DFT results

Task: estimate the optB88-vdW result for MnCaO2 [P4/mmm, no. 123] (remark: not the ground state).
Answer: magnetic moment 3.43 μB per formula unit

Task: estimate the r2SCAN+U result for Np3BaCs4O12 [Im-3m, no. 229].
Answer: total spin moment 0.00 μB per formula unit

Q: What does DFT (PBEsol) give for MnVLa2S6 [Fm-3m, no. 225] (remark: not the ground state)?
A: The total magnetic moment is 5.10 μB/formula unit.

Task: estimate the r2SCAN meta-GGA result for Mo3V [P4/mmm, no. 123].
Answer: magnetic moment per formula unit 0.00 μB

Q: What does r2SCAN meta-GGA give for Zr3Te [I-4, no. 82]?
A: The net magnetic moment is 0.00 μB/formula unit.

Q: What does SCAN give for TaLiO2 [P6_3/mmc, no. 194]?
A: The net magnetic moment is 0.00 μB per formula unit.

Task: estimate the r2SCAN meta-GGA result for SnHgKF6 [P1, no. 1].
Answer: net magnetic moment 0.00 μB/formula unit

Q: What does DFT (PBE) give for calcite-type FeBO3 (remark: not the ground state)?
A: The magnetic moment per formula unit is 5.00 μB.

Q: What does r2SCAN meta-GGA give for CuNi14Ta [P4/mmm, no. 123]?
A: The magnetic moment is 7.38 μB per formula unit.

Task: estimate the DFT (PBEsol) result for MoNb2TaS2 [P4mm, no. 99].
Answer: net magnetic moment 0.00 μB per formula unit

Task: estimate the r2SCAN+U result for WGaGdO6 [P321, no. 150] (remark: the magnetic order is undecided).
Answer: total magnetic moment per formula unit 7.00 μB

Task: estimate the TPSS result for Cr4CN3 [Cmmm] (remark: another spin order may be lower).
Answer: net magnetic moment 7.53 μB/formula unit

Q: What does RPBE give for CoTi [P4/mmm, no. 123] (remark: another spin order may be lower)?
A: The magnetic moment is 0.88 μB/formula unit.

Task: estimate the r2SCAN meta-GGA result for AgPd14Mg [Amm2, no. 38].
Answer: total spin moment 3.94 μB per formula unit

Q: What does r2SCAN meta-GGA give for LiSrBeO4B [P31c, no. 159]?
A: The net moment is 0.00 μB per formula unit.

Q: What does mTASK give for Cs2LiCrH6 [P-3m1] (remark: other calculations of this phase find no net moment)?
A: The magnetic moment per formula unit is 3.0 μB.

Task: estimate the r2SCAN meta-GGA result for U2MnN3 [Immm, no. 71].
Answer: net magnetic moment per formula unit 1.6 μB

Q: What does r2SCAN+rVV10 give for Al2Zn10Y [Immm, no. 71]?
A: The magnetic moment is 0.00 μB/formula unit.

Task: estimate the PBE0 result for Cs2Er2WO12As2 [P2_12_12_1, no. 19] (remark: 4f moments left out).
Answer: magnetic moment per formula unit 0.00 μB

Q: What does r2SCAN+rVV10 give for SrTiNb2N5 [P21/m]?
A: The net moment per formula unit is 0.00 μB.

Q: What does r2SCAN+rVV10 give for FeSc2RuTe6 [Pm]?
A: The magnetic moment per formula unit is 0.07 μB.

Q: What does HSE06 hybrid DFT give for chalcopyrite CdSiAs2 [I-42d]?
A: The net magnetic moment per formula unit is 0.00 μB.

Q: What does r2SCAN+U give for Cs3Ag2CuF9 [C2/m]?
A: The magnetic moment is 0.00 μB per formula unit.

Task: estimate the r2SCAN meta-GGA result for Ga3Fe3Mn2 [C2/m, no. 12].
Answer: magnetic moment 14.15 μB per formula unit

Q: What does DFT (PBEsol) give for Pd4Co4W [Cm, no. 8] (remark: another spin order may be lower)?
A: The net magnetic moment per formula unit is 5.34 μB.

Q: What does LAK give for spinel Cr2CdSe4?
A: The net moment per formula unit is 6.00 μB.

Q: What does r2SCAN meta-GGA give for RhNdSb [Pnma, no. 62] (remark: 4f moments left out)?
A: The total spin moment is 0.00 μB per formula unit.

Q: What does r2SCAN+rVV10 give for NaMg2Hf3 [P-6m2]?
A: The net moment per formula unit is 0.00 μB.

Q: What does HSE06 hybrid DFT give for Pt2NiCo8 [Cm, no. 8] (remark: doubtful: the cells may be in different spin or electronic states, so their differences needn't come from the stated change; another spin order may be lower)?
A: The magnetic moment is 17.67 μB/formula unit.

Q: What does r2SCAN0 give for NaCaAlF6 [P321]?
A: The net moment is 0.00 μB/formula unit.

Q: What does r2SCAN meta-GGA give for RhRuGdGe2 [I-4m2, no. 119]?
A: The total spin moment is 7.23 μB per formula unit.

Q: What does r2SCAN meta-GGA give for CdTiRbAs2 [Cccm, no. 66]?
A: The magnetic moment is 0.00 μB per formula unit.